DFT results

According to PBE+D3(BJ), PtS2 (P-3m1) has a unit cell volume (3 atoms) of 51.65 Å³ and a volume per atom of 17.22 Å³. At the DFT-r2SCAN level, monoclinic CaC2 (calcium carbide) (P2/m) shows a unit cell volume of 200.9 Å³, a number of atoms in the cell of 12 and a volume per atom of 16.74 Å³. According to DFT-PBEsol, orthorhombic iron disulfide has a unit cell volume (6 atoms) of 78.07 Å³ and a volume per atom of 13.01 Å³. According to DFT-r2SCAN, tetragonal intermetallic Nb2MoRu9 (P4/mmm) has a unit cell volume of 172.6 Å³ and a number of formula units Z of 1. According to DFT-HSE06, K4Ge(P2S6)2 (C2/c) has a unit cell volume (84 atoms) of 2381 Å³. At the DFT (LDA) level, TiVO4 (Cm) shows a unit cell volume of 267.1 Å³, a number of atoms in the cell of 24 and a volume per atom of 11.13 Å³. According to DFT-PBE, tetragonal strontium iron platinum oxide Sr2FePtO6 (P4/mmm) has a unit cell volume of 123.9 Å³ and a number of formula units Z of 1. According to SOGGA11, tetragonal intermetallic BaCuSn3 (I4mm) has a unit cell volume of 284.5 Å³, a number of formula units Z of 2 and a volume per atom of 28.45 Å³. According to DFT-r2SCAN, Ca2Au5Sn (I4mm) has a unit cell volume of 361.0 Å³ and a number of atoms in the cell of 16. According to r2SCAN+D4, MgZn2F6 (P-31m) has a unit cell volume (9 atoms) of 99.03 Å³. At the DFT-r2SCAN level, tetragonal intermetallic YInAl2 (P4/mmm) shows a unit cell volume (Z = 1) of 83.26 Å³. At the DFT-r2SCAN level, trigonal intermetallic Zr10AuBi6 (P-31m) shows a unit cell volume of 395.9 Å³ and a number of atoms in the cell of 17.